Simulation summary

intermetallic V5WMo4 (P4/mmm, #123) by r2SCAN → mean Bader basin volume (V) 10.6 Å³, mean Bader basin volume (W) 18.9 Å³, mean Bader basin volume (Mo) 17.8 Å³
intermetallic Sr5In4 (C2/m, #12) by r2SCAN → reflectance (450 nm) 44 %, reflectance (550 nm) 53 %, reflectance (633 nm) 54 %, reflectance (650 nm) 55 %